Computed values

* Au₂PdO₄ (P4/ncc, tetragonal): r2SCAN meta-GGA density of electronic states at ε_F 0.096 per eV per atom
* CdLi₂SiO₄ (Pnma, orthorhombic), at 300 K: r2SCAN meta-GGA κ_L along a in a single 100 nm grain 2.3 W/(m K), κ_L ∥ b (within one 100 nm grain) 5.4 W/(m K), lattice thermal conductivity along the c axis within a single 100 nm grain 3.3 W/(m K)